Computed values

r2SCAN+rVV10 run on SiTeS [P21/c] finished: density = 3.56 g/cm3, E_compound − E_competing phases = 29 meV/atom, cohesive energy of the solid = 3.84 eV/atom
B3LYP run on Cd11Pt(CN2)12 [C2/m], spin-unpolarized finished: density = 4.81 g/cm3
r2SCAN run on Y4B3 (yttrium boride) [Cmcm] finished: density = 4.66 g/cm3, E_compound − E_competing phases = 46 meV/atom, cohesive energy of the solid = 5.37 eV/atom, DOS(EF) = 0.59 per eV per atom
r2SCAN+rVV10 run on dibarium nitride [P-3m1] finished: density = 4.62 g/cm3, cohesive energy of the solid = 3.72 eV/atom, DOS(EF) = 0.596 per eV per atom
r2SCAN run on YAl4N5 (yttrium aluminum nitride) [Pca21] finished: density = 3.87 g/cm3, E_compound − E_competing phases = 39 meV/atom, cohesive energy of the solid = 5.90 eV/atom
r2SCAN+U run on Ni2GaGeO6 [R3] finished: density = 6.23 g/cm3
PBEsol run on BeZnSe2 (beryllium zinc selenide) [Pmc21] finished: density = 4.938 g/cm3, average nearest-neighbour interatomic distance = 2.280 Å, unit-cell parameter a = 3.782 Å, length of lattice vector b = 6.603 Å, unit-cell parameter c = 6.257 Å, average distance between Se and its 4 nearest neighbours = 2.335 Å
r2SCAN run on YNb3O6 [P6322] finished: density = 6.03 g/cm3, cohesive energy of the solid = 7.04 eV/atom